Simulation summary

According to DFT (r2SCAN), EuAl4 in I4/mmm has a hull distance of 0.0 meV per atom, an E_coh of 3.63 eV per atom, a DOS at E_F of 0.31 per eV per atom, a Sommerfeld parameter γ from the bare DOS at E_F of 3.60 mJ/(mol K²) and a density of 4.11 g/cc. When EuAl4 (I4/mmm) is measured, the density is 3.997 g/cm³ (X-ray density).

According to DFT (r2SCAN), Cr2Sb3 in C2/m has a hull distance of 115 meV per atom, an E_coh of 2.93 eV per atom, a DOS at E_F of 0.35 per eV per atom, a Sommerfeld parameter γ from the bare DOS at E_F of 4.10 mJ/(mol K²), a density of 6.72 g/cc and a formation energy with SOC of -0.003 eV per atom.